vdW-DF2 run on monoclinic ordered In0.5Ga0.5Se0.75Te0.25 (space group Pm, monoclinic) finished: cell volume V = 524.1 Å³, number of atoms in the cell = 16, volume per atom = 32.76 Å³
r2SCAN+rVV10 run on monoclinic ScSbSe2 (space group P21/m, monoclinic) finished: unit cell volume = 439.8 Å³, number of formula units Z = 4
PBE run on monoclinic ordered Sn0.2Si0.1Ge0.7C (space group C2, monoclinic) finished: unit cell volume (40 atoms) = 514.9 Å³
r2SCAN, at 300 K with vibrations run on half-Heusler titanium nickel stannide (space group F-43m, cubic) finished: cell volume V (12 atoms) = 207.8 Å³